- LaTaON₂ in P2₁/c, #14: r2SCAN SOC-corrected cohesive energy 7.00 eV atom⁻¹
- BaCa₂CoF₈ in P2/m, #10: r²SCAN+U stiffness coefficient c44 28.1 GPa, stiffness coefficient c55 18.0 GPa, stiffness coefficient c66 35.9 GPa, stiffness coefficient c15 -0.7 GPa, stiffness coefficient c25 3.7 GPa, stiffness coefficient c35 -4.0 GPa
- Ba₄Pt₂Bi₅ in P2/m, #10: r²SCAN+rVV10 bare intraband plasma frequency ħω_p 2.70 eV, unscreened plasma energy (minimum over polarisation directions) 2.02 eV, lowest volume plasmon energy E_p 10.29 eV, percentage of solar radiation absorbed by an opaque slab 52 %, visible transmittance T_vis at a film thickness of 10 nm 38 %, width of the hyperbolic region 0.00 eV
- SrZr(PO₄)₂ in P1̄, #2, point defect Li_{Sr}, at the allowed chemical potentials that minimize its formation energy: r²SCAN with HSE06 band edges (remark: further charges may be stable) formation energy E_f of the defect with charge 0 for a Fermi level at the top of the valence band 2.30 eV, formation energy E_f of the defect with charge -1 for a Fermi level at the top of the valence band 3.96 eV
- Sr₂AuN in Cmcm, #63, Au and Sr on each other's sites, charge: 0: r2SCAN swap energy ΔE_swap for two nearby atoms 2.50 eV
- Sc₃O₃(PO₄) in R3m, #160, holes: HSE06 + spin-orbit coupling Seebeck coefficient α for a doping density of 1e+18/cm³ at 900 K 848 μV/K, Seebeck coefficient α for a doping density of 1e+19/cm³ at 900 K 650 μV/K, Seebeck coefficient α for a doping density of 1e+20/cm³ at 900 K 451 μV/K, Seebeck coefficient α for a doping density of 1e+21/cm³ at 900 K 254 μV/K
- Fe₂Zn in Cmcm, #63: r2SCAN density of states at the Fermi level 0.42 per eV per atom
- Ba₂Zn₄GaSi₃ in P4̄m2, #115: r2SCAN incompressibility 63 GPa
- Ra2SrNpO6 in P21/c: r²SCAN shifted to the HSE06 gap n (E ∥ b, λ = 589 nm) 1.97, RI at 589 nm (close to the ab-plane normal) 1.97, n(589 nm) at 7° from the a axis 1.98
- glassy Si₄N₂O₅, point defect Ta_{Si}, mean value for the sites sampled: HSE06 (remark: this method failed its lab check in oxides; a learned potential made the glass; HSE06 spreads holes too much in silica) donor level (+1/0) above E_v 3.07 eV, donor level (+1/0) below E_c 2.39 eV, acceptor level (0/-1) above E_v 3.93 eV, acceptor level (0/-1) below E_c 1.52 eV
- Na₂Ca₃B₅O₈(SO₄)₂(OH)₂Cl in C2/c, #15, point defect Si_{B}, 8f site at (0.17, 0.01, 0.82), most favorable growth conditions for the defect: r²SCAN with HSE06 band edges formation energy E_f of the defect with charge +1 for a Fermi level at the top of the valence band -2.18 eV, formation energy E_f of the defect with charge 0 for a Fermi level at the top of the valence band 3.88 eV, formation energy E_f of the defect with charge -1 for a Fermi level at the top of the valence band 9.05 eV
- CH7N7O4 in Pc: r²SCAN+rVV10 shifted to the HSE06 gap long-wavelength index of refraction 1.70, high-frequency relative permittivity 2.91, RI at 589 nm 1.74, zero-frequency electronic birefringence Δn(0) 0.342, birefringence value (Δn) at λ = 589 nm 0.375, Abbe number (ν_d) 25